[PBEsol] La2MnCo3P4 in #115: density = 7.201 g/cm³, mean distance to the nearest neighbour = 2.411 Å, lattice constant a = 3.975 Å, lattice constant c = 9.243 Å, mean distance from the Co site to its first shell of neighbours = 2.284 Å